GaSnZr4 (P4/mcc); r2SCAN; unscreened plasma energy of the conduction electrons 3.59 eV; unscreened plasma energy (minimum over polarisation directions) 3.04 eV; first (lowest) plasmon energy 15.85 eV; total solar absorptance of an opaque surface 46 %; luminous transmittance T_lum for a 10 nm thin film 26 %; hyperbolic bandwidth 0.00 eV
rhombohedral In2O3, (01-12) slab; r2SCAN+rVV10; surface energy per unit area 1.53 J/m²
alpha-O8V2Zn3, Zn vacancy hopping, ion charge: 2, path: the easiest; r2SCAN on a learned potential's paths; activation energy for migration 0.84 eV
Al4CoLa (Cmcm); r2SCAN; net magnetic moment μ 0.00 Bohr magnetons per atom
Ir2La3PtSn3 (P-62m), (10-10) slab, 19.4 Å film; PBEsol; density of states within about 0.2 eV of the Fermi energy 0.558 states/eV per atom
Al4BSb5 (R3m); r2SCAN; heat of formation -0.03 eV/atom
Pb2MgTeO6 (Fm-3m); r2SCAN shifted to the HSE06 gap+SOC; photon energy hν at the 10 per micron onset of direct absorption 4.44 eV; α_dir(589 nm) 0.00 per μm; maximum theoretical PV efficiency for a 0.5-micrometer-thick absorber (direct absorption only) 0.0 %
LaRhTe (F-43m); r2SCAN+rVV10; shear modulus G 35.1 GPa; tensile modulus 93.9 GPa; Poisson ratio 0.34; density ρ 8.12 g/cm^3; bulk modulus (K) 96.7 GPa; universal anisotropy 1.1
amorphous Fe65B29P6; r2SCAN (remark: a learned potential made the glass); density ρ 6.97 g/cm^3
B8SiTa2Zr3 (P-6m2); r2SCAN; density ρ 8.20 g/cm^3; E_hull (compound itself excluded from the hull) 39 meV atom⁻¹; cohesive energy 7.13 eV/atom; DOS at the Fermi level 0.16 per eV per atom
NpPt (Cmcm), +1% biaxial strain in the (001) plane; PET-OMat-S (machine-learned potential); atomic volume 22.7 Å³/atom
CuNbSi (I4/mmm); r2SCAN; volume-normalised absorption cross-section of a small spherical particle in water over 400–700 nm 12 μm²/μm³; volume-normalised absorption cross-section of a small spherical particle in water over 700–1350 nm 4.6 μm²/μm³
Sr2CaSe3 (P-3m1); WC; directional harmonic mean hole mass ⟨1/mh*⟩⁻¹ 0.403 m_e
S2Ta (Pa-3); LDA (remark: doubtful: it includes the strain energy of another functional's geometry); relative energy E_rel (reference: R-3m structure) 394.5 meV atom⁻¹
In5PtSr (P4/mmm); r2SCAN; ρλ along the worst axis 19.9 ×10⁻¹⁶ Ω m²
B5BaKO9 (P2_1/c); LDA; calculated Eg 5.11 eV